Calculated properties

DFT (PBEsol) predicts that SnGeSSe in Pmmn has a unit cell volume of 180.8 Å³ and a number of formula units Z of 2.
BEEF-vdW predicts that Y4SnN5 in I4/m has a unit cell volume of 297.8 Å³, a number of formula units Z of 2 and a volume per atom of 14.89 Å³.